First-principles data

Compound & Symmetry & Theory & Cell volume (Z = 1) [Å³] \\
\hline
Ti3Ir2RhIn3 & P-62m & r2SCAN & 151.9 \\